First-principles data

Compound & Symmetry & Case & Theory & Remark & Result \\
\hline
NbC (100)/Rb2S3 (110) stack & - & - & r2SCAN+rVV10 & - & shortest film–substrate distance 2.68 Å; interface dipole potential 1.15 eV \\
tetragonal Zn2SSe & P-4m2, No. 115 & +0.8% biaxial strain in the (001) plane & Stillinger-Weber (force field) & - & E_strain 0.862 meV per atom; ⟨σ∥⟩ (tension positive) 0.802 GPa \\
hexagonal LaPtAl & P-62m, No. 189 & - & r²SCAN & - & DOS(EF) 0.65 per eV per atom \\
tetragonal HfTiZnIn & P4mm, No. 99 & +2.4% biaxial strain in the (001) plane, other dimensions held & PBEsol & doubtful: differences from other cells or methods may come from unequal k-meshes, smearings or other settings & min. optical phonon freq. at Γ (imag. as negative) 86.95 cm^-1 \\
bixbyite indium oxide & - & (N_O + H_i) complex & HSE06 & N_O–H_i(+6) is lower with its parts further apart; N_O–H_i(+6) may not be converged; N_O–H_i(+4) may not be converged; the host may rearrange around N_O–H_i(+6) & (+4/+6) CTL above the VBM 0.29 eV; (+4/+6) CTL below the CBM 2.32 eV \\
monoclinic Zr2TaTe6 & C2/m, No. 12 & - & r²SCAN & - & volume per atom 31.0 Å^3/atom \\
Pd3In2Ga2 & Immm & - & r²SCAN & - & nearest-neighbour Pd–Ga distance 2.58 Å; nearest-neighbour Pd–In distance 2.75 Å \\
(100)-oriented triclinic Ag3FeF8 surface & P1, No. 1 & outermost layer F, subsurface 3 F, from the bulk band edges & HSE06 & - & E_vac − E_VBM 9.68 eV \\
KNiPO4 & Pna21 & - & r2SCAN+U & - & mean atoms-in-molecules (AIM) charge on K 0.88 e; mean atoms-in-molecules (AIM) charge on Ni 1.38 e; mean atoms-in-molecules (AIM) charge on P 3.86 e; mean atoms-in-molecules (AIM) charge on O -1.53 e \\
orthorhombic MgMn2Hg2Te5 & Imm2, No. 44 & - & r2SCAN+rVV10 & not the ground state & mh* (harmonic average over directions) 0.231 m₀; max. atomic spin moment ms 4.589 μ_B \\
orthorhombic Ba2LaF6 & Immm, No. 71 & - & r²SCAN & may be too low, without LO-TO splitting & highest phonon frequency ω_max 362 cm^-1 \\
CaLaMnSnO6 & P1 & - & r2SCAN+U & - & DOS effective mass md* of the conduction band 1.8 m₀; Nc at 300 K 5.8e+19 cm^-3; separation between the lowest conduction band and the next one of the same spin 0.61 eV; energy distance to the bottom of the conduction band of opposite spin 1.53 eV; valence-band hole effective mass 1.2 m₀; density of states effective mass of holes 0.92 m₀ \\